First-principles data

Within DFT-PBE, MgZn3O4 (Cm) is found to have a ZnO–MgO mixing energy (P63mc endmembers as reference) of -4.661 meV/atom.